Computed values

Rb3Sr2NpSe6 [C2/m] was studied in r²SCAN+rVV10 shifted to the HSE06 gap, where its refractive index at 589 nm (at 14° from a) equals 2.47, its refractive index at 589 nm (at 32° from c) equals 2.48 and its refractive index at 589 nm (along b) equals 2.66.
Within r²SCAN+rVV10, AgSb2Te4 [R-3m] is found to have a layer strain when freed of -0.1 %, a layer spacing in the crystal of 13.54 Å and a shortest contact between layers of 3.83 Å.